| Compound | Space group | Method | Remark | Result |
|---|---|---|---|---|
| TaNbV2Al2 | #44 | SevenNet-0 (machine-learned potential) | doubtful: it relaxed to a cell whose proportions differ from the given one's by over 8% | unit cell volume 188.9 Å³; number of formula units Z 2 |
| CdZnSeTe | #8 | Stillinger-Weber (force field) | - | conventional cell volume (16 atoms) 444.2 Å³ |
| NaInSe2 | R-3m | r2SCAN+rVV10 | - | unit cell volume (hexagonal axes) 283.9 Å³; number of formula units Z 3 |
| La4As | #221 | DFT-r2SCAN | - | unit cell volume (Z = 1) 200.7 Å³ |
| KMgAs | P4/nmm | DFT-PBE | - | cell volume 164.8 Å³; number of atoms in the cell 6 |
| Y2Bi3O6I3 | Fmm2 | r2SCAN+D4 | - | volume of the unit cell (Z = 4) 1244 Å³ |
| ZrV2C2 | #166 | MACE-MPA-0 (machine-learned potential) | - | volume of the conventional unit cell (hexagonal axes, Z = 3) 177.6 Å³ |
| Mg4W2O9 | #15 | r2SCAN+U | - | conventional cell volume (60 atoms) 642.0 Å³ |
| Mg9PtAu6 | Pm-3m | DFT-r2SCAN | - | unit cell volume 281.9 Å³; number of formula units Z 1; volume per atom 17.62 Å³ |
| Zr5MoRh4 | P4/mmm | DFT-r2SCAN | - | volume of the conventional unit cell (Z = 1) 178.3 Å³ |
| Ga3SbAs2 | #119 | PBEsol+D3 | - | cell volume (Z = 2) 295.9 Å³ |
| Mg2ZrIr3 | Cmmm | DFT-r2SCAN | - | cell volume 377.9 Å³; number of formula units Z 4 |
| W5Mo2N7 | #187 | DFT-r2SCAN | - | unit cell volume (Z = 1) 143.3 Å³ |
| Fe2RhNi | #123 | DFT-PBE | - | unit-cell volume 100.4 Å³; number of atoms in the cell 8; volume per atom 12.55 Å³ |
| Ti6CuAl2 | #189 | DFT-PBEsol | - | unit cell volume (9 atoms) 143.9 Å³ |
| monoclinic Ga2O3 | - | DFT-PBE | - | unit cell volume 219.2 Å³; number of formula units Z 4; volume per atom 10.96 Å³ |
| TiMo6 | #69 | DFT-r2SCAN | - | unit-cell volume (Z = 4) 438.9 Å³; volume per atom 15.68 Å³ |
| TlCuO | #47 | MACE-MPA-0 (machine-learned potential) | - | unit cell volume 61.45 Å³; number of formula units Z 1 |
| Eu2Y2Rh9Ge5 | #166 | PBE+U | - | unit cell volume (hexagonal axes) 958.0 Å³; number of atoms in the cell 54 |
| TiO2 | #12 | DFT-r2SCAN | - | volume of the unit cell 696.0 Å³; number of formula units Z 20; volume per atom 11.60 Å³ |
| Th2V2O9 | #64 | r2SCAN+U | - | conventional cell volume 945.4 Å³; number of formula units Z 4 |
| MoAl5 | #167 | DFT-PBE | - | conventional cell volume (hexagonal axes, Z = 6) 558.7 Å³ |
| Ru2CoAl2 | I4/mmm | DFT-PBEsol | - | unit cell volume (Z = 2) 130.9 Å³ |
| BaMn2As2 | #139 | optB88-vdW | - | unit cell volume (Z = 2) 221.6 Å³; volume per atom 22.16 Å³ |
| BaAu3GaS4 | #142 | DFT-r2SCAN | - | unit cell volume 3794 Å³; number of formula units Z 16 |
| Ba3HfZr2O9 | #65 | DFT-PBE | - | cell volume V 449.8 Å³; number of formula units Z 2 |
| Ir3Sn5 | #14 | DFT-r2SCAN | - | unit cell volume 1324 Å³; number of formula units Z 8 |
| defect stannite ZnIn2Se4 | #121 | r2SCAN+rVV10 | - | volume of the unit cell 376.6 Å³; number of formula units Z 2 |
| C4H3Cl2NS | #14 | DFT (LDA) | - | conventional cell volume (Z = 4) 569.5 Å³ |
| AgC4N3 | #46 | r2SCAN+rVV10 | - | conventional cell volume 474.9 Å³; number of formula units Z 4; volume per atom 14.84 Å³ |
| SnPt3S8 | #12 | r2SCAN+D3(BJ)-ATM+SOC | - | unit cell volume (24 atoms) 484.7 Å³; volume per atom 20.20 Å³ |
| Ba2AgLiTe2F2 | #115 | DFT-PBEsol | - | unit cell volume (8 atoms) 190.5 Å³ |